Calculated properties

orthorhombic Pd₃Pt₄ (Immm) by DFT (r2SCAN) => formation energy -0.02 eV per atom
(NH4)2Cu(PO3F)2·2H2O (C2/m) by r2SCAN+rVV10 => formation energy -1.35 eV per atom
Ni2VGa (Fm-3m) by HSE06+D3 => formation energy -0.38 eV per atom
FrAcMnSe3 (Cmcm) by r2SCAN+rVV10 => formation energy -1.68 eV per atom
trigonal CoAu₂CuIn₂ (P3m1) by DFT (LDA) (remark: doubtful: it includes the strain energy of another functional's geometry) => formation energy 0.05 eV per atom
Ta2InAl (I-4m2) by SCAN => formation energy 0.03 eV per atom
MgAl3 (P4/mmm) by DFT (r2SCAN) => formation energy 0.02 eV per atom
trigonal Sr₂LaFeRu₂O₉ (P-3m1) by hybrid DFT (HSE06) => formation energy -2.13 eV per atom
TiGaAl (Cmcm) by DFT (r2SCAN) => formation energy -0.40 eV per atom
spinel MnCr2S4 (Fd-3m) by optB86b-vdW => formation energy -0.76 eV per atom
orthorhombic K₄Cu₃Ag (Pmm2) by PET-OMAD-S (machine-learned potential) => formation energy 0.35 eV per atom
monoclinic ordered Ge₁.₂₅Si₁.₇₅C (Pm) by optPBE-vdW (remark: doubtful: it includes the strain energy of another functional's geometry) => formation energy 0.34 eV per atom
orthorhombic Al₂Te₅ (Cmc2₁) by DFT (LDA) (remark: doubtful: it includes the strain energy of another functional's geometry) => formation energy -0.27 eV per atom
monoclinic CaAuSi₂ (P2₁/m) by DFT (r2SCAN) => formation energy -0.50 eV per atom
orthorhombic LiAgIn₂Se₄ (Ama2) by DFT (PBEsol) => formation energy -0.56 eV per atom
BaMn2As2 (I4/mmm) by B3LYP => formation energy -1.00 eV per atom
BaSrHgGe (P-43m) by SevenNet-l3i5 (machine-learned potential) => formation energy -0.53 eV per atom
orthorhombic Cs₂AgBr₃Cl (Amm2) by r2SCAN+rVV10 => formation energy -1.38 eV per atom
trigonal LiFeTe₂ (P-3m1) by DFT (r2SCAN) => formation energy -0.41 eV per atom
K2NaErCl6 (P21/c) by r2SCAN+rVV10 => formation energy -2.48 eV per atom
monoclinic Rb₅IO₆ (C2/m) by DFT (r2SCAN) => formation energy -1.29 eV per atom
tetragonal Mg₃In₅ (I4/mmm) by r2SCAN+rVV10 => formation energy -0.10 eV per atom
Pd4CuZn5 (P4/mmm) by DFT (r2SCAN) => formation energy -0.49 eV per atom
K2AgVS4 (Fddd) by B3LYP => formation energy -1.16 eV per atom